Computed values

In the lab, Pu5Pt3 (P63/mcm) shows a density of 15.57 g/cm³ (Mn5Si3 type, single crystal, X-ray density, X-ray diffraction).
Task: estimate the r2SCAN result for Pu5Pt3 (space group P63/mcm).
Answer: cohesive energy of the solid 4.99 eV atom⁻¹, total DOS at the Fermi energy 0.86 per eV per atom, Sommerfeld constant without mass enhancement 16.32 mJ/(mol K²), mass per unit volume 15.46 g/cm^3 and heat of formation with spin-orbit effects included -0.802 eV atom⁻¹

Q: What does r2SCAN give for tetragonal YScSb (space group P4/nmm, #129)?
A: The energy above the convex hull is 0.0 meV atom⁻¹, the cohesive energy of the solid is 4.58 eV atom⁻¹, the total DOS at the Fermi energy is 0.63 per eV per atom, the Sommerfeld constant without mass enhancement is 4.47 mJ/(mol K²), the mass per unit volume is 5.50 g/cm^3 and the heat of formation with spin-orbit effects included is -1.011 eV atom⁻¹.

Q: What does r2SCAN give for tetragonal Ti2RuIr (space group P4/mmm, #123)?
A: The energy above the convex hull is 42 meV atom⁻¹, the cohesive energy of the solid is 6.56 eV atom⁻¹, the total DOS at the Fermi energy is 0.72 per eV per atom, the Sommerfeld constant without mass enhancement is 6.76 mJ/(mol K²), the mass per unit volume is 11.03 g/cm^3 and the heat of formation with spin-orbit effects included is -0.857 eV atom⁻¹.

Q: What does PBEsol+DMFT give for Co2NiAg3 (space group P3m1) (-1% biaxial strain in the (0001) plane)?
A: The γ is 82.62 mJ/(mol K²).